Computed values

Mg₇NiO₈ in P4/mmm, at 600 K / r2SCAN+U / lattice thermal conductivity: 16 W/(m K) / isotopically pure lattice thermal conductivity: 16 W/(m K) / lattice thermal conductivity in 100 nm grains: 9.3 W/(m K) / lattice thermal diffusivity: 3.9 mm²/s / isochoric heat capacity: 4.13 MJ/(m³ K) / heat capacity weighted anharmonic linewidth percent of frequency: 2.1
Ni2AlB2 in Cmmm / PBEsol+SOC / density of states within about 0.2 eV of the Fermi level: 0.239 states/eV per atom
Mg₂NbVO₆ in R3 / r2SCAN+U and HSE06 / elastic constant (C15): 6.3 GPa
K8H3Cl4F in R-3m / r2SCAN+rVV10 / distance to the next valence band: 0.00 eV
RbInP₂Se₇ in C2 / r2SCAN+rVV10 / volume: 29.4 Å³/atom
63SiO₂-37BaO glass (mol%) / r2SCAN+rVV10 (remark: a learned potential made the glass) / harmonic heat capacity (100 K): 0.218 J/(g K) / harmonic heat capacity (150 K): 0.303 J/(g K) / harmonic heat capacity (200 K): 0.370 J/(g K) / harmonic heat capacity (250 K): 0.424 J/(g K) / harmonic heat capacity (300 K): 0.468 J/(g K) / harmonic heat capacity (400 K): 0.534 J/(g K)
La2RhAu3 in Pmm2 / DFT-r2SCAN / calculated band gap: 0.00 eV
CoVO4 in Cmcm / r2SCAN+U / nearest neighbours (V–O): 1.65 Å / nearest neighbours (Co–O): 1.88 Å
RuAuZn₂ in P4/mmm / DFT-r2SCAN / electrons per atom (filled shells, Ru 4d): 7.9 / band centre from the Fermi level (filled shells, Ru 4d): -1.71 eV / electrons per atom (filled shells, Au 5d): 9.8 / band centre from the Fermi level (filled shells, Au 5d): -5.01 eV / electrons per atom (filled shells, Zn 3d): 10 / band centre from the Fermi level (filled shells, Zn 3d): -7.22 eV
Nb₂RuMo in C2/m / DFT (LDA) / density of states within about 0.2 eV of the Fermi level: 0.724 states/eV per atom / mean Fermi velocity: 5.453 10⁵ m/s
CoIn₂SnO₆ in R3, at 600 K / r2SCAN+U / lattice thermal conductivity: 4.6 W/(m K) / isotopically pure lattice thermal conductivity: 4.6 W/(m K) / lattice thermal conductivity in 100 nm grains: 3.2 W/(m K) / lattice thermal diffusivity: 1.4 mm²/s / isochoric heat capacity: 3.22 MJ/(m³ K) / heat capacity weighted anharmonic linewidth percent of frequency: 3.9
MgZnO₂(110) surface in I4̄2d, MgZnO₂-terminated, with MgZnO₂ beneath, from the bulk band edges / DFT-r2SCAN / surface electron affinity: 3.43 eV
Nd3GaO6 in Cmc21, at 300 K / DFT-r2SCAN / frequency below which heat is carried (50%): 49 cm-1 / frequency below which heat is carried (90%): 134 cm-1
Sr3Ga3SbSi2O14 in P321, N on O's site, site 6g at 0.09 0.22 0.77 / r2SCAN with HSE06 band edges / transition level above valence band (0/-1): 2.71 eV / transition level below conduction band (0/-1): 2.81 eV
Hf₂Pd₃Ag in P4mm / DFT-PBEsol / lowest optical phonon at the zone centre (negative if imaginary): 79.27 cm⁻¹
Co₃Ni₅ in P2/m / DFT-r2SCAN / magnetisation: 1.26 T / spin polarisation at Fermi level: -69 %
Mg₂InGa₄(130) surface in Imm2 / DFT-r2SCAN / surface energy: 0.68 J/m2
51Nb₂O₅-37Ta₂O₅-12La₂O₃ glass (mol%) / DFT-r2SCAN (remark: a learned potential made the glass) / static dielectric constant: 23.037
Ta₂CoAl₃(011̄2) surface in R3̄m, terminated by a half-occupied layer of Al, with Ta beneath / DFT-r2SCAN / tensile surface stress averaged over directions: 3.5 N/m
CaCu₂O₄ in Pbcm / DFT-r2SCAN / energy above hull: 24 meV/atom / cohesive energy: 4.51 eV/atom / density: 4.81 g/cm³
La₃Pd₃Ge₈ in C2/m / DFT-r2SCAN / nearest neighbours (Pd–Ge): 2.46 Å / nearest neighbours (La–Ge): 3.09 Å
TiWP₂ in P6̄m2 / Meep, on r2SCAN / wire-grid extinction ratio at 365 nm: 30.3 dB / wire-grid transmittance at 365 nm: 65 %
Ba₂FeF₆ in Cmce / r2SCAN+U / electron density of states mass: 17 m_e / effective density of conduction states at 300 K: 1.7e+21 per cm³ / distance to the next conduction band of its spin: 0.00 eV / distance to the conduction bottom of the other spin: 0.09 eV / hole density of states mass: 26 m_e / effective density of valence states at 300 K: 3.3e+21 per cm³
Be4Pd2Se5S in P-4m2, (001) surface / DFT-r2SCAN (remark: may be polar) / surface energy: 0.74 J/m2
film of Ca₄Bi₂O (001) on AgInTe₂ (001) / r2SCAN+rVV10 / work of separation: 0.705 J/m² / shortest distance across: 2.85 Å / interface dipole: -1.25 eV
Ge10Si5C in Pm / GFN1-xTB (tight binding) / density of states within about 0.4 eV of the Fermi level: 0.124 states/eV per atom
NbPd₆Al in P4/mmm / DFT-r2SCAN / states at the Fermi level per eV per atom of its element (Nb 4d): 0.54 / states at the Fermi level per eV per atom of its element (Pd 4d): 0.086 / states at the Fermi level per eV per atom of its element (Al 3p): 0.33
CuPdSe₄ in P2/c / DFT-r2SCAN / states at the Fermi level per eV per atom of its element (Cu 3d): 0.66 / states at the Fermi level per eV per atom of its element (Pd 4d): 0.46 / states at the Fermi level per eV per atom of its element (Se 4p): 0.65
La₄PtPS₂ in P2/m / r2SCAN+rVV10 / states at Fermi level with spin-orbit coupling: 0.62 per eV per atom / cohesive energy with spin-orbit coupling: 5.92 eV/atom
HfTiMnRh(110) surface in P4mm, 4.4 Å film / r2SCAN+SOC (remark: doubtful) / density of states within about 0.2 eV of the Fermi level: 1.018 states/eV per atom / largest spin moment on one atom: 3.222 μB / largest orbital moment on one atom, in size: 0.031 μB
V₄AlC₃ MAX phase / DFT-r2SCAN / resistivity at 300 K (a): 28 μΩ cm / resistivity at 300 K (c): 100 μΩ cm
SrLa₂TeO₇ in P2₁/c / DFT-r2SCAN / r2SCAN gap without the coupling: 3.76 eV